- BaAsF (Cmcm), electrons in the conduction band: r2SCAN+SOC (remark: The undoped crystal's own electrons and holes change the coefficient by 10 μV/K or more up to 10²¹ per cm³ at 300 K, up to 10²¹ at 600 K and up to 10²¹ at 900 K, and the second set's often at heavier doping and lower temperature too. Those values, of which some even have their sign reversed, hang on the overlap, and on giving electrons and holes the same relaxation time. r2SCAN can close a real gap. HSE06 gives these bands no gap) 600 K Seebeck coefficient when doped to 1e+18 carriers per cubic centimeter 0 uV/K, 600 K Seebeck coefficient when doped to 1e+19 carriers per cubic centimeter 0 uV/K, 600 K Seebeck coefficient when doped to 1e+20 carriers per cubic centimeter 0 uV/K, 600 K Seebeck coefficient when doped to 1e+21 carriers per cubic centimeter 1 uV/K
- Y6NiBr10 (P-1), holes: r2SCAN+SOC (remark: The undoped crystal's own electrons and holes change the coefficient by 10 μV/K or more up to 10¹⁹ per cm³ at 600 K and up to 10²⁰ at 900 K, and the second set's often at heavier doping and lower temperature too. Those values, of which some even have their sign reversed, hang on the gap, and on giving electrons and holes the same relaxation time. r2SCAN usually makes a gap too narrow. HSE06 gives these bands a gap of 0.86 eV) 600 K Seebeck coefficient when doped to 1e+18 carriers per cubic centimeter 22 uV/K, 600 K Seebeck coefficient when doped to 1e+19 carriers per cubic centimeter 461 uV/K, 600 K Seebeck coefficient when doped to 1e+20 carriers per cubic centimeter 290 uV/K, 600 K Seebeck coefficient when doped to 1e+21 carriers per cubic centimeter 104 uV/K
- NaSi (C2/c), electrons in the conduction band: HSE06+SOC 600 K Seebeck coefficient when doped to 1e+18 carriers per cubic centimeter -635 uV/K, 600 K Seebeck coefficient when doped to 1e+19 carriers per cubic centimeter -438 uV/K, 600 K Seebeck coefficient when doped to 1e+20 carriers per cubic centimeter -250 uV/K, 600 K Seebeck coefficient when doped to 1e+21 carriers per cubic centimeter -100 uV/K
- BaGaF5 (P212121), electrons: r2SCAN+SOC 600 K Seebeck coefficient when doped to 1e+18 carriers per cubic centimeter -515 uV/K, 600 K Seebeck coefficient when doped to 1e+19 carriers per cubic centimeter -319 uV/K, 600 K Seebeck coefficient when doped to 1e+20 carriers per cubic centimeter -140 uV/K
- Sr4Al6O12S (I-43m), holes: HSE06+SOC (remark: The holes are so heavy that they may hop rather than move in bands, which the calculation assumes) 600 K Seebeck coefficient when doped to 1e+18 carriers per cubic centimeter 816 uV/K, 600 K Seebeck coefficient when doped to 1e+19 carriers per cubic centimeter 617 uV/K, 600 K Seebeck coefficient when doped to 1e+20 carriers per cubic centimeter 418 uV/K, 600 K Seebeck coefficient when doped to 1e+21 carriers per cubic centimeter 215 uV/K
- ZnBaOTe (P6_3mc), electrons in the conduction band: HSE06+SOC 600 K Seebeck coefficient when doped to 1e+18 carriers per cubic centimeter -473 uV/K, 600 K Seebeck coefficient when doped to 1e+19 carriers per cubic centimeter -286 uV/K, 600 K Seebeck coefficient when doped to 1e+20 carriers per cubic centimeter -141 uV/K, 600 K Seebeck coefficient when doped to 1e+21 carriers per cubic centimeter -72 uV/K
- Ta3O7F (Cmmm), p-type conduction: HSE06+SOC 600 K Seebeck coefficient when doped to 1e+18 carriers per cubic centimeter 754 uV/K, 600 K Seebeck coefficient when doped to 1e+19 carriers per cubic centimeter 556 uV/K, 600 K Seebeck coefficient when doped to 1e+20 carriers per cubic centimeter 358 uV/K, 600 K Seebeck coefficient when doped to 1e+21 carriers per cubic centimeter 165 uV/K
- ordered Cd0.2Zn0.8O (I-4m2), p-type conduction: HSE06+SOC 600 K Seebeck coefficient when doped to 1e+18 carriers per cubic centimeter 755 uV/K, 600 K Seebeck coefficient when doped to 1e+19 carriers per cubic centimeter 557 uV/K, 600 K Seebeck coefficient when doped to 1e+20 carriers per cubic centimeter 360 uV/K, 600 K Seebeck coefficient when doped to 1e+21 carriers per cubic centimeter 173 uV/K
- GeF2 (Pnma), electrons in the conduction band: r2SCAN+SOC 600 K Seebeck coefficient when doped to 1e+18 carriers per cubic centimeter -648 uV/K, 600 K Seebeck coefficient when doped to 1e+19 carriers per cubic centimeter -450 uV/K, 600 K Seebeck coefficient when doped to 1e+20 carriers per cubic centimeter -256 uV/K, 600 K Seebeck coefficient when doped to 1e+21 carriers per cubic centimeter -92 uV/K
- pyrite-type SiP2, p-type conduction: HSE06+SOC 600 K Seebeck coefficient when doped to 1e+18 carriers per cubic centimeter 21 uV/K, 600 K Seebeck coefficient when doped to 1e+19 carriers per cubic centimeter 21 uV/K, 600 K Seebeck coefficient when doped to 1e+20 carriers per cubic centimeter 24 uV/K, 600 K Seebeck coefficient when doped to 1e+21 carriers per cubic centimeter 29 uV/K
- ordered PbZr0.75Ti0.25O3 (I4mm), p-type conduction: r2SCAN+SOC 600 K Seebeck coefficient when doped to 1e+18 carriers per cubic centimeter 596 uV/K, 600 K Seebeck coefficient when doped to 1e+19 carriers per cubic centimeter 399 uV/K, 600 K Seebeck coefficient when doped to 1e+20 carriers per cubic centimeter 209 uV/K, 600 K Seebeck coefficient when doped to 1e+21 carriers per cubic centimeter 69 uV/K
- tetragonal PtO, p-type conduction: r2SCAN+SOC (remark: The undoped crystal's own electrons and holes change the coefficient by 10 μV/K or more up to 10²⁰ per cm³ at 300 K, up to 10²¹ at 600 K and up to 10²¹ at 900 K, and the second set's often at heavier doping and lower temperature too. Those values hang on the overlap, and on giving electrons and holes the same relaxation time. r2SCAN can close a real gap) 600 K Seebeck coefficient when doped to 1e+18 carriers per cubic centimeter 50 uV/K, 600 K Seebeck coefficient when doped to 1e+19 carriers per cubic centimeter 52 uV/K, 600 K Seebeck coefficient when doped to 1e+20 carriers per cubic centimeter 72 uV/K, 600 K Seebeck coefficient when doped to 1e+21 carriers per cubic centimeter 125 uV/K
- KTaB2O6 (Pmn21), electrons: r2SCAN+SOC 600 K Seebeck coefficient when doped to 1e+18 carriers per cubic centimeter -654 uV/K, 600 K Seebeck coefficient when doped to 1e+19 carriers per cubic centimeter -456 uV/K, 600 K Seebeck coefficient when doped to 1e+20 carriers per cubic centimeter -264 uV/K, 600 K Seebeck coefficient when doped to 1e+21 carriers per cubic centimeter -105 uV/K
- SnZrTe (P4/nmm), electrons in the conduction band: HSE06+SOC 600 K Seebeck coefficient when doped to 1e+18 carriers per cubic centimeter 16 uV/K, 600 K Seebeck coefficient when doped to 1e+19 carriers per cubic centimeter 15 uV/K, 600 K Seebeck coefficient when doped to 1e+21 carriers per cubic centimeter -41 uV/K
- SnInF3 (Cm), electrons in the conduction band: HSE06+SOC 600 K Seebeck coefficient when doped to 1e+18 carriers per cubic centimeter -689 uV/K, 600 K Seebeck coefficient when doped to 1e+19 carriers per cubic centimeter -491 uV/K, 600 K Seebeck coefficient when doped to 1e+20 carriers per cubic centimeter -297 uV/K, 600 K Seebeck coefficient when doped to 1e+21 carriers per cubic centimeter -122 uV/K
- half-Heusler SnAuTm, p-type conduction: r2SCAN+SOC (remark: The undoped crystal's own electrons and holes change the coefficient by 10 μV/K or more up to 10²⁰ per cm³ at 300 K, up to 10²⁰ at 600 K and up to 10²⁰ at 900 K, and the second set's often at heavier doping and lower temperature too. Those values, of which some even have their sign reversed, hang on the overlap, and on giving electrons and holes the same relaxation time. r2SCAN can close a real gap. In the DFT code and without spin-orbit coupling, HSE06 gives these bands a gap of 0.19 eV) 600 K Seebeck coefficient when doped to 1e+18 carriers per cubic centimeter -37 uV/K, 600 K Seebeck coefficient when doped to 1e+19 carriers per cubic centimeter -30 uV/K, 600 K Seebeck coefficient when doped to 1e+20 carriers per cubic centimeter 35 uV/K, 600 K Seebeck coefficient when doped to 1e+21 carriers per cubic centimeter 46 uV/K
- maximum microcline (AlKSi3O8), electrons in the conduction band: r2SCAN+SOC 600 K Seebeck coefficient when doped to 1e+18 carriers per cubic centimeter -496 uV/K, 600 K Seebeck coefficient when doped to 1e+19 carriers per cubic centimeter -300 uV/K, 600 K Seebeck coefficient when doped to 1e+20 carriers per cubic centimeter -125 uV/K
- ZnYGe (P6_3/mmc), electrons in the conduction band: HSE06+SOC 600 K Seebeck coefficient when doped to 1e+18 carriers per cubic centimeter -13 uV/K, 600 K Seebeck coefficient when doped to 1e+19 carriers per cubic centimeter -13 uV/K, 600 K Seebeck coefficient when doped to 1e+20 carriers per cubic centimeter -13 uV/K
- In3GaN4 (Cm), electrons: r2SCAN+SOC (remark: The undoped crystal's own electrons and holes change the coefficient by 10 μV/K or more up to 10¹⁸ per cm³ at 600 K and up to 10¹⁸ at 900 K, and the second set's often at heavier doping and lower temperature too. Those values hang on the gap, and on giving electrons and holes the same relaxation time. r2SCAN usually makes a gap too narrow. HSE06 gives these bands a gap of 1.02 eV) 600 K Seebeck coefficient when doped to 1e+18 carriers per cubic centimeter -210 uV/K, 600 K Seebeck coefficient when doped to 1e+19 carriers per cubic centimeter -95 uV/K
- BiCuMo2O8 (P1), electrons: HSE06+SOC 600 K Seebeck coefficient when doped to 1e+18 carriers per cubic centimeter -754 uV/K, 600 K Seebeck coefficient when doped to 1e+19 carriers per cubic centimeter -555 uV/K, 600 K Seebeck coefficient when doped to 1e+20 carriers per cubic centimeter -358 uV/K, 600 K Seebeck coefficient when doped to 1e+21 carriers per cubic centimeter -171 uV/K
- Ag2S (Cmcm), electrons in the conduction band: HSE06+SOC 600 K Seebeck coefficient when doped to 1e+18 carriers per cubic centimeter -502 uV/K, 600 K Seebeck coefficient when doped to 1e+19 carriers per cubic centimeter -308 uV/K, 600 K Seebeck coefficient when doped to 1e+20 carriers per cubic centimeter -142 uV/K, 600 K Seebeck coefficient when doped to 1e+21 carriers per cubic centimeter -73 uV/K
- Cu2ZnSnS4 (P-42m), electrons: r2SCAN+SOC (remark: The undoped crystal's own electrons and holes change the coefficient by 10 μV/K or more up to 10¹⁸ per cm³ at 300 K, up to 10¹⁹ at 600 K and up to 10²⁰ at 900 K, and the second set's often at heavier doping and lower temperature too. Those values hang on the gap, and on giving electrons and holes the same relaxation time. r2SCAN usually makes a gap too narrow. HSE06 gives these bands a gap of 0.98 eV) 600 K Seebeck coefficient when doped to 1e+18 carriers per cubic centimeter -101 uV/K, 600 K Seebeck coefficient when doped to 1e+19 carriers per cubic centimeter -176 uV/K, 600 K Seebeck coefficient when doped to 1e+20 carriers per cubic centimeter -106 uV/K
- β-HfMo2O8 (C2/c), electrons: r2SCAN+SOC 600 K Seebeck coefficient when doped to 1e+18 carriers per cubic centimeter -697 uV/K, 600 K Seebeck coefficient when doped to 1e+19 carriers per cubic centimeter -499 uV/K, 600 K Seebeck coefficient when doped to 1e+20 carriers per cubic centimeter -305 uV/K, 600 K Seebeck coefficient when doped to 1e+21 carriers per cubic centimeter -136 uV/K
- SnAlSe2 (I4/mcm), p-type conduction: HSE06+SOC 600 K Seebeck coefficient when doped to 1e+18 carriers per cubic centimeter -4 uV/K, 600 K Seebeck coefficient when doped to 1e+19 carriers per cubic centimeter -4 uV/K, 600 K Seebeck coefficient when doped to 1e+20 carriers per cubic centimeter -4 uV/K, 600 K Seebeck coefficient when doped to 1e+21 carriers per cubic centimeter -6 uV/K